DFT results

Crystal	Symmetry	Case	Functional	Result
O3SnZr	No. 148	Sn 3d5/2 core level	hybrid DFT (HSE06)	E_B measured from E_VBM 482.93 eV
In3Mg6Pd	No. 11	-	DFT (r2SCAN)	⟨q_Bader⟩(Mg) 1.39 e; ⟨q_Bader⟩(Pd) -3.69 e; ⟨q_Bader⟩(In) -1.56 e
AgAuLaY	No. 38	-	DFT (r2SCAN)	ε″ (interband, 3 eV) 6.7; ε″ (interband, 5 eV) 5.4
Ag2Cr2TiS6	P-31m	-	r2SCAN shifted to the HSE06 gap	long-wavelength limit of the optical refractive index n_∞ 3.25; electronic dielectric constant 10.6; refractive index n (λ = 589 nm) 4.09; static electronic birefringence 0.099; optical birefringence at 589 nm 0.855; absorption threshold for vertical transitions at α = 1 μm⁻¹ 1.77 eV